Simulation summary

We ran r2SCAN meta-GGA on amorphous Co86Y14 (remark: a learned potential made the glass) and found that its mass density (ρ) is 7.811 g cm⁻³ and its formation energy per atom (E_form) is 0.032 eV per atom.